Calculated properties

According to r2SCAN, Rb2AlGaSe3S (P1) has a unit cell volume (8 atoms) of 250.5 Å³.
At the PBE level, α-MgH2 (P42/mnm) shows a unit cell volume of 61.31 Å³, a number of formula units Z of 2 and a volume per atom of 10.22 Å³.